Simulation summary

According to r2SCAN, SrHf(BO₃)₂ (space group R-3, #148) has a 5d orbital population per Hf atom (occupied states) of 1.7, a barycentre of the filled part of the Hf 5d band referenced to the valence band edge Ev of -3.49 eV, a 2p orbital population per B atom (occupied states) of 1.0, a barycentre of the filled part of the B 2p band referenced to the valence band edge Ev of -4.20 eV, a 2p orbital population per O atom (occupied states) of 5.0 and a barycentre of the filled part of the O 2p band referenced to the valence band edge Ev of -2.49 eV.